Calculated properties

- orthorhombic Mg2VO4 in Imma: DFT-r2SCAN cell volume 292.3 Å³, number of formula units Z 4
- BaSrOs2Ir2B4 in P-4m2: DFT-r2SCAN cell volume 175.0 Å³, number of formula units Z 1, volume per atom 17.50 Å³
- Heusler LiAg2In: DFT (LDA) cell volume 266.2 Å³, number of formula units Z 4, volume per atom 16.64 Å³
- tetragonal La4Zn in I4/mmm: r2SCAN+SOC cell volume (Z = 2) 329.8 Å³
- BaMgCu2Al2 in P-3m1: r2SCAN+SOC cell volume 129.7 Å³, number of formula units Z 1
- tetragonal CoPdP in P4/nmm: DFT-r2SCAN cell volume 74.52 Å³, number of atoms in the cell 6, volume per atom 12.42 Å³
- GaRuO4 in P-421m: DFT-HSE06 cell volume 123.0 Å³, number of formula units Z 2
- Sc2Cu5Al in R-3m: DFT-r2SCAN cell volume (hexagonal axes) 342.7 Å³, number of atoms in the cell 24